tetragonal Sr2Ag6P5 in No. 139 by r2SCAN => average volume of strontium atoms by Bader partitioning 18.3 Å3, average volume of silver atoms by Bader partitioning 19.1 Å3, average volume of phosphorus atoms by Bader partitioning 21.1 Å3
Ca8Bi5I in I-4 by r2SCAN+rVV10 => average volume of calcium atoms by Bader partitioning 16.0 Å3, average volume of bismuth atoms by Bader partitioning 54.1 Å3, average volume of iodine atoms by Bader partitioning 48.0 Å3
rhombohedral Ba2PdGa in No. 160 by r2SCAN+rVV10 => average volume of barium atoms by Bader partitioning 48.0 Å3, average volume of palladium atoms by Bader partitioning 29.6 Å3, average volume of gallium atoms by Bader partitioning 26.6 Å3
monoclinic Na3Cd2RuO6 in No. 12 by r2SCAN => average volume of sodium atoms by Bader partitioning 8.1 Å3, average volume of cadmium atoms by Bader partitioning 14.6 Å3, average volume of ruthenium atoms by Bader partitioning 10.0 Å3, average volume of oxygen atoms by Bader partitioning 14.0 Å3